Compound  Symmetry  Theory  Result
Cd7S2Se2Te3  R3m  SG4  volume of the conventional unit cell (hexagonal axes) 1246 Å³; number of atoms in the cell 42
NbCu₂Al  #225  HSE06 hybrid DFT  unit-cell volume (Z = 4) 224.5 Å³
CaCuO₂  #14  r2SCAN meta-GGA  volume of the conventional unit cell 190.9 Å³; number of formula units Z 4; volume per atom 11.93 Å³
Ca2MgPAs  Cmc21  DFT-LDA  conventional cell volume 462.1 Å³; number of formula units Z 4; volume per atom 23.11 Å³
Ca₂ZnNBi  #11  r2SCAN meta-GGA  unit-cell volume (Z = 2) 226.3 Å³; volume per atom 22.63 Å³
Ga₃AlNP₃  #25  DFT-LDA  cell volume V (Z = 1) 138.5 Å³
lithium hydride (LiH)  #225  HSE06 hybrid DFT  cell volume V (Z = 4) 63.68 Å³
K₃NaTeSeO₆  #143  DFT (PBEsol)  volume of the unit cell 212.2 Å³; number of formula units Z 1